DFT results

| Formula | Symmetry | Functional | Remark | Result |
|---|---|---|---|---|
| RbCdSbBr3Cl3 | P1 | PET-OMat-S+D3(BJ) (machine-learned potential) | doubtful: it relaxed to a cell whose proportions differ from the given one's by over 8% | unit cell volume 299.3 Å³; number of atoms in the cell 9; volume per atom 33.26 Å³ |
| lanthanum scandium indium oxide La2ScInO6 | R-3 | SevenNet-0+D3(BJ) (machine-learned potential) | - | unit cell volume (hexagonal axes) 411.4 Å³; number of atoms in the cell 30 |
| V-Ir-Rh compound VIrRh2 | P4/mmm | HSE | - | unit cell volume (4 atoms) 53.32 Å³ |
| cadmium zinc vanadium oxide CdZn2V6O12 | I4_1/a | r2SCAN+U | - | unit cell volume 925.7 Å³; number of formula units Z 4 |